- SrRhSn<sub>4</sub> [No. 63]: r²SCAN Sr 4d PDOS at E<sub>F</sub> (states/eV/Sr atom) 0.23, Rh 4d PDOS at E<sub>F</sub> (states/eV/Rh atom) 0.44, Sn 5s PDOS at E<sub>F</sub> (states/eV/Sn atom) 0.080, Sn 5p PDOS at E<sub>F</sub> (states/eV/Sn atom) 0.34
- BeSiN<sub>2</sub> (010) [Pna2<sub>1</sub>]/GeO<sub>2</sub> (10-11) [P3<sub>1</sub>21]: r2SCAN+rVV10 with HSE06 band edges VBO (BeSiN<sub>2</sub> relative to GeO<sub>2</sub>) 0.891 eV, CBO (BeSiN<sub>2</sub> relative to GeO<sub>2</sub>) 1.96 eV